Calculated properties

formula  symmetry  theory  result
BaTe4O9  C2/c  r2SCAN, harmonic  first phonon band gap edge ratio from r2SCAN (upper/lower, 1 when there is no gap) 1.03; vibrational zero-point energy at the r²SCAN level 58.5 meV per atom; r²SCAN-calculated S_vib at 298 K 358 J/(mol K)
MnAgZn4  P4/mmm  DFT-r2SCAN  formation energy relative to the convex hull 36 meV per atom; E_coh 2.05 eV/atom; DOS(E_F) 0.33 per eV per atom; Sommerfeld constant without mass enhancement 4.74 mJ/(mol K²); calculated density 8.03 g/cm³
NiIn2Sb3  P2  PET-MAD, harmonic, on a structure that the potential relaxed and DFT didn't  upper-to-lower edge frequency ratio of the lowest phonon band gap (machine-learning potential, 1 if no gap) 1.04; ZPE (MLIP) 23.3 meV per atom; vibrational entropy at 298 K from a machine-learning potential 249.0 J/(mol K)
Ag(XeF2)2(PF6)  I4/mcm  r2SCAN+rVV10  heat capacity at constant volume (50 K) 109 J/(mol K); heat capacity at constant volume (100 K) 168 J/(mol K); heat capacity at constant volume (200 K) 241 J/(mol K); heat capacity at constant volume (298 K) 281 J/(mol K); heat capacity at constant volume (600 K) 328 J/(mol K); heat capacity at constant volume (1000 K) 340 J/(mol K)